| crystal | space group | case | expt. | functional | result |
|---|---|---|---|---|---|
| cubic TiTcPtAl | F-43m, No. 216 | - | - | r2SCAN meta-GGA | computed lowest direct bandgap 0.26 eV; computed SOC-corrected band gap 0.23 eV |
| cubic LaFeF6 | Fm-3m, No. 225 | - | - | HSE06 hybrid DFT | computed lowest direct bandgap 5.49 eV |
| monoclinic BaAgI3 | C2/m, No. 12 | - | - | HSE06 hybrid DFT | computed lowest direct bandgap 3.79 eV; computed SOC-corrected band gap 3.56 eV; computed direct band gap with SOC 3.56 eV |
| monoclinic K2Li2NpO4 | C2/m, No. 12 | - | - | HSE06 hybrid DFT | computed lowest direct bandgap 3.62 eV |
| beta-NaFeO2-type zinc germanium nitride | - | - | band gap 3.2 eV | HSE06 hybrid DFT | computed lowest direct bandgap 3.25 eV |
| triclinic C7H6N6O2 | P-1, No. 2 | - | - | HSE06 hybrid DFT | computed lowest direct bandgap 3.08 eV; computed SOC-corrected band gap 3.03 eV |
| monoclinic NaCuF4 | P2_1/c, No. 14 | - | - | HSE06 hybrid DFT | computed lowest direct bandgap 3.79 eV; computed SOC-corrected band gap 3.71 eV |
| monoclinic CuAl2Te3I | Cm, No. 8 | - | - | HSE06 hybrid DFT | computed lowest direct bandgap 2.04 eV; computed SOC-corrected band gap 1.92 eV; computed direct band gap with SOC 1.96 eV |
| tetragonal Tl2UF8 | I4/mmm, No. 139 | - | - | r2SCAN meta-GGA | computed lowest direct bandgap 2.06 eV; computed SOC-corrected band gap 1.79 eV |
| monoclinic Na3Mn2SbS6 | C2/m, No. 12 | - | - | r2SCAN meta-GGA | computed lowest direct bandgap 0.46 eV; computed SOC-corrected band gap 0.38 eV |
| tetragonal Na2PtH4 | I4/mmm, No. 139 | - | - | HSE06 hybrid DFT | computed lowest direct bandgap 3.24 eV; computed SOC-corrected band gap 2.95 eV; computed direct band gap with SOC 2.95 eV |
| tetragonal Sr2Ge4TeO12 | P4/nbm, No. 125 | - | - | HSE06 hybrid DFT | computed lowest direct bandgap 4.27 eV; computed SOC-corrected band gap 3.99 eV |
| rhombohedral KCd2IO6 | R3, No. 146 | - | - | HSE06 hybrid DFT | computed lowest direct bandgap 2.97 eV; computed SOC-corrected band gap 2.94 eV; computed direct band gap with SOC 2.97 eV |
| tetragonal NiSi3P4 | I-42m, No. 121 | - | - | HSE06 hybrid DFT | computed lowest direct bandgap 0.99 eV; computed SOC-corrected band gap 0.90 eV |
| monoclinic TiSn6F16 | C2/c, No. 15 | - | - | HSE06 hybrid DFT | computed lowest direct bandgap 3.55 eV; computed SOC-corrected band gap 3.54 eV; computed direct band gap with SOC 3.55 eV |
| spinel CdIn2O4 | Fd-3m | on the r2SCAN structure | - | G0W0@r²SCAN | computed lowest direct bandgap 2.84 eV |
| triclinic C4H6N2O4S | P-1, No. 2 | - | - | r²SCAN+rVV10 | computed lowest direct bandgap 2.63 eV |
| hexagonal Ca3Ag3SbP2 | P-62m, No. 189 | - | - | HSE06 hybrid DFT | computed lowest direct bandgap 0.10 eV; computed SOC-corrected band gap 0.08 eV; computed direct band gap with SOC 0.08 eV |
| orthorhombic Be3ZnPo4 | Pmn2_1, No. 31 | - | - | HSE06+D3 | computed lowest direct bandgap 2.09 eV; computed SOC-corrected band gap 1.13 eV; ρ 7.68 g/cm^3 |
| spinel magnesium orthogermanate | - | - | Mg2GeO4 (spinel, Fd-3m): optical gap 5.1 eV (film, spectroscopic ellipsometry) | HSE06 hybrid DFT | computed lowest direct bandgap 5.24 eV; computed SOC-corrected band gap 5.23 eV |
| triclinic C15H13NO2 | P-1, No. 2 | - | - | HSE06 hybrid DFT | computed lowest direct bandgap 2.26 eV; computed SOC-corrected band gap 2.22 eV |
| orthorhombic SrMg2ReN4 | Pmn2_1, No. 31 | - | - | HSE06 hybrid DFT | computed lowest direct bandgap 1.22 eV |
| orthorhombic SrPuO3 (strontium plutonate) | Imma, No. 74 | - | - | r2SCAN meta-GGA | computed lowest direct bandgap 0.93 eV; computed SOC-corrected band gap 0.88 eV |
| orthorhombic PbCuScS3 | Cmcm, No. 63 | - | - | HSE06 hybrid DFT | computed lowest direct bandgap 2.36 eV |
| cubic ThFe4P12 | Im-3, No. 204 | - | - | GW (G0W0@r²SCAN) | computed lowest direct bandgap 0.97 eV; Z(CBM) 0.74; computed SOC-corrected band gap 0.96 eV; computed direct band gap with SOC 0.96 eV |
| cubic KSbF6 (potassium hexafluoroantimonate) | Ia-3, No. 206 | - | - | HSE06 hybrid DFT | computed lowest direct bandgap 7.86 eV; computed SOC-corrected band gap 7.79 eV; computed direct band gap with SOC 7.85 eV |
| Ca2P2Se6 | P21/c | - | - | HSE06 hybrid DFT | computed lowest direct bandgap 3.21 eV; computed SOC-corrected band gap 3.17 eV |
| rhombohedral BiAlF6 | R-3, No. 148 | - | - | r2SCAN meta-GGA | computed lowest direct bandgap 6.10 eV; computed SOC-corrected band gap 5.07 eV |
| TiRuO4 | Cmmm | - | - | HSE06 hybrid DFT | computed lowest direct bandgap 1.80 eV |
| tetragonal CuInTe2 (copper indium telluride) | I-42d, No. 122 | - | band gap 0.96 eV (approximate), band gap 0.95 eV (chalcopyrite, 298 K), density 6.02 g/cm³ (298 K) | HSE06+D3 | computed lowest direct bandgap 1.21 eV; computed SOC-corrected band gap 0.96 eV; ρ 6.21 g/cm^3; decomposition energy ΔEd (compound minus competing phases) -36 meV/atom |
| Ca4CeN4 | C2/m | - | - | HSE06 hybrid DFT | computed lowest direct bandgap 1.28 eV; computed SOC-corrected band gap 1.12 eV |
| triclinic C7H5NO5Sr | P-1, No. 2 | - | - | HSE06 hybrid DFT | computed lowest direct bandgap 4.36 eV; computed SOC-corrected band gap 4.27 eV |